Ti4CN3 [Cmmm] | DFT-r2SCAN | cell volume 154.8 Å³ | number of formula units Z 2 | volume per atom 9.677 Å³
Ba2Nb2O7 [C2/m] | DFT (LDA) | unit cell volume 425.8 Å³ | number of atoms in the cell 22 | volume per atom 19.36 Å³
LiCa6LaTi8O24 [Pm] | PBE0 | conventional cell volume (Z = 1) 447.6 Å³
Mg2Cd3S4Se [Imm2] | PET-OMat-S (machine-learned potential) | volume of the conventional unit cell 406.7 Å³ | number of atoms in the cell 20 | volume per atom 20.33 Å³
double perovskite Sr2AlNbO6 | PBE+D3 | conventional cell volume 474.0 Å³ | number of atoms in the cell 40
Ti10Ga3Sb3 [P-62m] | DFT-r2SCAN | unit-cell volume (16 atoms) 280.6 Å³ | volume per atom 17.54 Å³
Eu3(BO3)2 [R-3m] | DFT-r2SCAN | conventional cell volume (hexagonal axes, 33 atoms) 452.8 Å³ | volume per atom 13.72 Å³
La2Rh2In [P4/mbm] | DFT-PBEsol | conventional cell volume (10 atoms) 225.2 Å³
TiTa2Mo [Fm-3m] | LAK | cell volume V (16 atoms) 285.2 Å³
Sr3Ge2O7 [P21/c] | r2SCAN+rVV10 | volume of the conventional unit cell (Z = 4) 773.3 Å³ | volume per atom 16.11 Å³
Be4FeGe [F-43m] | MACE-MPA-0 (machine-learned potential) | cell volume 212.0 Å³ | number of atoms in the cell 24
Na2I3BrF2 [I4mm] | HISS | volume of the conventional unit cell (16 atoms) 467.1 Å³
6H-ZnSe | PET-MAD-S 1.6 (machine-learned potential) | volume of the unit cell (12 atoms) 273.0 Å³
ZnIn2Te4 [R3m] | rVV10 | unit-cell volume (hexagonal axes) 721.7 Å³ | number of formula units Z 3
Tl2In2GaPb5 [P4/mmm] | DFT-PBEsol | unit cell volume (10 atoms) 276.9 Å³
MnO [P3] | r2SCAN+U | unit cell volume (Z = 7) 189.3 Å³ | volume per atom 13.52 Å³
AlGaSSe2 [P1] | DFT-PBEsol | conventional cell volume 542.0 Å³ | number of atoms in the cell 20
Ni3CuGe4 [Pm] | DFT-r2SCAN | unit-cell volume (Z = 1) 110.6 Å³
SrMn2As2 [P-3m1] | PET-OMat-S (machine-learned potential) (remark: not the ground state) | volume of the conventional unit cell 106.1 Å³ | number of atoms in the cell 5 | volume per atom 21.23 Å³
AgCNS [Cm] | DFT-r2SCAN | unit cell volume (8 atoms) 181.7 Å³
WMoN2 [P-3m1] | DFT-PBEsol (remark: doubtful: the cells may differ in a second way, such as a distortion that only some of them made, so their differences needn't come from the stated change) | unit cell volume 39.44 Å³ | number of atoms in the cell 4
Pt2Fe5Pd [I4/mmm] | DFT-r2SCAN | cell volume V (16 atoms) 215.9 Å³
CaTaNO2 [I4/mcm] | DFT-PBEsol | cell volume (20 atoms) 240.3 Å³
BaSnO2 [R3m] | DFT-PBE | unit-cell volume (hexagonal axes) 260.0 Å³ | number of atoms in the cell 12
Cr6N [P-31m] | DFT-PBEsol | conventional cell volume 73.67 Å³ | number of atoms in the cell 7 | volume per atom 10.52 Å³
rock-salt CaS [Fm-3m] | DFT-PBEsol | conventional cell volume 178.6 Å³ | number of formula units Z 4 | volume per atom 22.33 Å³
NiCu [P-6m2] | MACE-MPA-0 (machine-learned potential) | unit cell volume (Z = 1) 22.74 Å³
NdFeCuSi3 [P-6m2] | PET-OMat-S (machine-learned potential) | cell volume 90.22 Å³ | number of atoms in the cell 6
GeSiO4 [I41md] | rigid-ion Morse (force field) | unit-cell volume 213.5 Å³ | number of atoms in the cell 24 | volume per atom 8.894 Å³
Fe2NiPt [Pmmm] | DFT-r2SCAN | unit cell volume (Z = 1) 50.52 Å³ | volume per atom 12.63 Å³
Hf4C3N [Cmmm] | PET-OMAD-S (machine-learned potential) | cell volume 192.4 Å³ | number of atoms in the cell 16 | volume per atom 12.03 Å³
beta1-NiZn | DFT-PBEsol | volume of the unit cell (Z = 1) 23.03 Å³